DFT results

| crystal | symmetry | functional | result |
|---|---|---|---|
| GaPd4Ba2Sb3 | P-4m2, No. 115 | r²SCAN | EFG V_zz (Ba) 1.26 ×10²¹ V/m²; η_Q(Ba) 0.30; Ba NQCC (absolute value) 7.20 MHz; highest-frequency Ba NQR line 3.65 MHz; EFG V_zz (Ga) -2.21 ×10²¹ V/m²; η_Q(Ga) 0.00 |
| Ba2Ag2Sn | C2/c | r²SCAN | EFG V_zz (Ba) 5.85 ×10²¹ V/m²; η_Q(Ba) 0.40; Ba NQCC (absolute value) 33.4 MHz; highest-frequency Ba NQR line 17.1 MHz; EFG V_zz (Ag) 17.6 ×10²¹ V/m²; η_Q(Ag) 0.23 |
| Nd2Ni2Al | Immm | r²SCAN | EFG V_zz (Ni) 4.93 ×10²¹ V/m²; η_Q(Ni) 0.17; Ni NQCC (absolute value) 19.3 MHz; highest-frequency Ni NQR line 9.71 MHz; EFG V_zz (Al) 1.61 ×10²¹ V/m²; η_Q(Al) 0.69 |
| Mn2MgO4 | Imma, No. 74 | r²SCAN+U | EFG V_zz (Mg) 1.60 ×10²¹ V/m²; η_Q(Mg) 0.59; Mg NQCC (absolute value) 7.71 MHz; highest-frequency Mg NQR line 2.19 MHz |
| BiYSr2O6 | Pn-3, No. 201 | r²SCAN | EFG V_zz (Y) -0.69 ×10²¹ V/m²; η_Q(Y) 0.00; EFG V_zz (Bi) -0.66 ×10²¹ V/m²; η_Q(Bi) 0.00; Bi NQCC (absolute value) 6.69 MHz; highest-frequency Bi NQR line 1.12 MHz |
| ThAg2Na2Te4 | C2/m, No. 12 | r²SCAN+rVV10 | EFG V_zz (Na) 0.53 ×10²¹ V/m²; η_Q(Na) 0.13; Na NQCC (absolute value) 1.33 MHz; highest-frequency Na NQR line 0.669 MHz; EFG V_zz (Ag) 1.98 ×10²¹ V/m²; η_Q(Ag) 0.35 |
| Ir2La2Si | C2/c, No. 15 | r²SCAN | EFG V_zz (La) -16.7 ×10²¹ V/m²; η_Q(La) 0.90; La NQCC (absolute value) 83.2 MHz; highest-frequency La NQR line 16.3 MHz; EFG V_zz (Si) -2.04 ×10²¹ V/m²; η_Q(Si) 0.43 |
| Al2Ga3V4 | C2/m, No. 12 | r²SCAN | EFG V_zz (Al) -3.29 ×10²¹ V/m²; η_Q(Al) 0.37; Al NQCC (absolute value) 11.7 MHz; highest-frequency Al NQR line 3.41 MHz |